Simulation summary

With derived from HSE06, and from the study of self-trapping (r2SCAN, with the carrier's self-interaction removed), with any spin-orbit correction, we obtain for K8Na3GaAl4F24 (space group Pm-3m) a calculated conduction band minimum relative to the small hole polaron level, with any spin-orbit correction to Eg of 1.45 eV.